cubic ZrCuAuIn intermetallic (space group No. 216)
functional: r²SCAN
ε″ (interband, 0.5 eV): 1.4
ε″ (interband, 0.75 eV): 13
ε″ (interband, 1 eV): 13
ε″ (interband, 1.25 eV): 17
ε″ (interband, 1.5 eV): 21
ε″ (interband, 2 eV): 15

tetragonal Ti<sub>5</sub>Zn<sub>2</sub>Ga intermetallic (space group No. 139)
functional: r²SCAN
ε″ (interband, 3 eV): 13
ε″ (interband, 5 eV): 7.7

hexagonal FeNi<sub>6</sub>Cu intermetallic (space group No. 187)
functional: r²SCAN
ε″ (interband, 3 eV): 12
ε″ (interband, 5 eV): 5.3

orthorhombic Fe<sub>2</sub>PtAu intermetallic (space group No. 47)
functional: r²SCAN
ε″ (interband, 0.5 eV): 24
ε″ (interband, 0.75 eV): 21
ε″ (interband, 1 eV): 23
ε″ (interband, 1.25 eV): 27
ε″ (interband, 1.5 eV): 28
ε″ (interband, 2 eV): 22

orthorhombic rhodium arsenide RhAs<sub>2</sub> (space group No. 58)
functional: r²SCAN
ε″ (interband, 0.5 eV): 2.2
ε″ (interband, 0.75 eV): 3.2
ε″ (interband, 1 eV): 4.9
ε″ (interband, 1.25 eV): 10
ε″ (interband, 1.5 eV): 11
ε″ (interband, 2 eV): 14

monoclinic Sr<sub>2</sub>Cu<sub>2</sub>Ga<sub>3</sub> intermetallic (space group No. 12)
functional: r²SCAN
ε″ (interband, 3 eV): 6.5
ε″ (interband, 5 eV): 4.7

tetragonal CaNi<sub>2</sub>Zn<sub>9</sub> intermetallic (space group No. 141)
functional: r²SCAN
ε″ (interband, 3 eV): 12
ε″ (interband, 5 eV): 5.4

tetragonal Mg<sub>4</sub>TiZn<sub>5</sub> intermetallic (space group No. 123)
functional: r²SCAN
ε″ (interband, 0.5 eV): 136
ε″ (interband, 0.75 eV): 75
ε″ (interband, 1 eV): 62
ε″ (interband, 1.25 eV): 47
ε″ (interband, 1.5 eV): 33
ε″ (interband, 2 eV): 31